When the Sr 3d5/2 core level of AsLaSeSr [R3m, no. 160] is calculated with HSE, the core-level-to-VBM binding energy difference is 131.45 eV.